Within DFT-r2SCAN, BaCaMgF6 (P-31c) is found to have a VB1–VB2 splitting of 0.00 eV.

Within DFT-HSE06, C5H5Cl2Ru (C2/c) is found to have a calculated smallest direct band-gap energy Eg,dir of 2.21 eV and a calculated band gap with SOC of 2.20 eV.

the (1 0 1) Ag2ScGaSe4 surface (I-4) (Se termination above Ga, from the bulk band edges) was studied in r2SCAN+rVV10, where its surface ionisation energy equals 6.22 eV.

Sr2VO4Cl (Pbcm) was studied in DFT-r2SCAN, where its specific heat cv at 298 K equals 0.491 kJ/(kg K).